DFT results

Within sX-LDA, the (101̄0) face of trigonal potassium bismuth disulfide (P3̄m1) (film thickness 10.5 Å) is found to have a surface ionization energy of 5.45 eV. The (110) face of tetragonal magnesium carbodiimide (I4̄2d) was studied in r2SCAN+rVV10, where its surface ionization energy equals 5.92 eV. Within r2SCAN+rVV10, the (210) surface of rock-salt NaBr (Fm-3m) (ending in half a plane of NaBr over NaBr, from the bulk band edges) is found to have a surface ionization energy of 6.64 eV. Within r2SCAN, the (110) surface of Bi2OF4 (C2/c) is found to have a surface ionization energy of 7.29 eV.